compound & symmetry & method & remark & result \\
\hline
SrLi$_8$ & #139 & r²SCAN & - & unit cell volume 461.5 Å³; number of formula units Z 2 \\
Cs2Cd2SeS2 & C2/m & r²SCAN+rVV10 & - & cell volume V 450.2 Å³; number of formula units Z 2 \\
ScCo2 & Fd-3m & PET-OMATPES (a learned potential that was trained on r²SCAN), at its own relaxed structure and not DFT's & - & cell volume 329.5 Å³; number of formula units Z 8 \\
zincblende GaAs & #216 & MS2 & - & volume of the conventional unit cell 179.8 Å³; number of atoms in the cell 8; volume per atom 22.48 Å³ \\
SnSrP$_2$S$_6$ & #4 & r²SCAN+rVV10 & - & conventional cell volume (20 atoms) 465.6 Å³ \\
AgO & #160 & PBEsol & - & unit-cell volume (hexagonal axes) 90.81 Å³; number of formula units Z 3 \\
Ta$_2$O$_5$ & #65 & PET-OMat-S (machine-learned potential) & - & unit-cell volume (Z = 2) 197.9 Å³ \\
Pb$_2$SeTe & #31 & SevenNet-l3i5 (machine-learned potential) & - & cell volume 263.6 Å³; number of formula units Z 2 \\
VPbCO & #156 & PBE & - & conventional cell volume 66.04 Å³; number of atoms in the cell 4 \\
PtS$_2$ & #164 & r²SCAN+rVV10 & doubtful: it relaxed to a cell whose proportions differ from the given one's by over 8% & volume of the unit cell (Z = 1) 56.08 Å³ \\
AlZr$_2$N MAX phase & - & r²SCAN & - & unit cell volume (8 atoms) 131.1 Å³ \\
Ga$_2$In$_2$SbAs$_3$ & #160 & PET-OMat-S (machine-learned potential) & - & volume of the unit cell (hexagonal axes) 678.9 Å³; number of formula units Z 3; volume per atom 28.29 Å³ \\